First-principles data

## CdAs2O6 (No. 162)
MACE-MPA-0 (machine-learned potential) results
cell volume V (Z = 1): 105.2 Å³

## wurtzite ZnS (P63mc)
r2SCAN results
unit cell volume: 77.71 Å³
number of atoms in the cell: 4

## Ti3Nb3W2O16 (No. 5)
optB86b-vdW results
volume of the unit cell: 538.6 Å³
number of formula units Z: 2
volume per atom: 11.22 Å³

## Mo2MnB4 (Immm)
r2SCAN results
unit-cell volume: 131.9 Å³
number of atoms in the cell: 14

## cubic GeTe (No. 225)
r2SCAN+rVV10 results
cell volume: 210.1 Å³
number of atoms in the cell: 8

## TiO2 (No. 62)
Buckingham (force field) results
cell volume (12 atoms): 205.2 Å³

## TaOS (No. 65)
LDA results
conventional cell volume: 177.0 Å³
number of formula units Z: 4
volume per atom: 14.75 Å³

## YGa5N6 (No. 10)
PBEsol results
volume of the conventional unit cell (12 atoms): 123.3 Å³

## GaAl3P3Sb (No. 25)
SG4 results
unit cell volume: 177.3 Å³
number of atoms in the cell: 8

## MgHf5N6 (No. 12)
PET-OMAD-S (machine-learned potential) results
unit cell volume (24 atoms): 269.2 Å³

## BaCaTi2O6 (No. 123)
PW91 results
unit cell volume: 123.7 Å³
number of formula units Z: 1

## AuAgCl6 (No. 149)
PBEsol results
conventional cell volume (Z = 1): 181.9 Å³

## Ag2ScAlSTe3 (P1)
PBEsol results
unit cell volume (Z = 1): 227.6 Å³

## LiFeS2 (P-3m1)
PBE results
unit-cell volume: 57.39 Å³
number of atoms in the cell: 4

## Ca2Bi2O4IBr (No. 6)
MACE-MPA-0+D3(BJ) (machine-learned potential) results
unit cell volume: 207.1 Å³
number of formula units Z: 1

## CuAgHgSnS4 (No. 82)
r2SCAN results
volume of the unit cell: 366.8 Å³
number of atoms in the cell: 16